First-principles data

MgZnInCl5 (space group C2/c) by r2SCAN+rVV10 → unit cell volume 808.0 Å³, number of atoms in the cell 32, volume per atom 25.25 Å³
SnGe$_{5}$C$_{2}$ (space group Cmm2, orthorhombic) by PET-OMat-S (machine-learned potential) → conventional cell volume 298.3 Å³, number of formula units Z 2
Cu$_{2}$CdGeS$_{3}$Se (space group Cm, monoclinic) by SevenNet-0 (machine-learned potential) → volume of the conventional unit cell 337.9 Å³, number of formula units Z 2, volume per atom 21.12 Å³
Li$_{3}$Mg$_{2}$TaO$_{6}$ (space group Fddd, orthorhombic) by r2SCANh → volume of the unit cell (Z = 8) 895.7 Å³, volume per atom 9.330 Å³
Ba$_{3}$La$_{2}$V$_{5}$O$_{15}$ (space group P4/mmm, tetragonal) by r2SCAN → unit-cell volume 302.5 Å³, number of atoms in the cell 25, volume per atom 12.10 Å³
Cu2AuGe (space group P21/m) by r2SCAN → volume of the unit cell 710.4 Å³, number of atoms in the cell 48
HfTi$_{3}$Ga$_{2}$Si$_{4}$ (space group Cm, monoclinic) by PBEsol → cell volume V (20 atoms) 304.8 Å³
Cu$_{4}$ZnIn (space group F$\bar{4}$3m, cubic) by r2SCAN → unit-cell volume 327.6 Å³, number of atoms in the cell 24
ScSeCl (space group Pmmn, orthorhombic) by r2SCAN+D3(BJ) → cell volume V (6 atoms) 147.7 Å³, volume per atom 24.61 Å³
RbPu2F7 (space group Cmmm) by r2SCAN → conventional cell volume (Z = 2) 399.0 Å³, volume per atom 19.95 Å³
BaCu$_{2}$GeS$_{3}$Se (space group P1, triclinic) by PET-MAD-S 1.6 (machine-learned potential) → unit cell volume 184.1 Å³, number of atoms in the cell 8
CaHfCl$_{6}$ (space group R$\bar{3}$, rhombohedral) by PBEsol → cell volume V (hexagonal axes) 631.0 Å³, number of formula units Z 3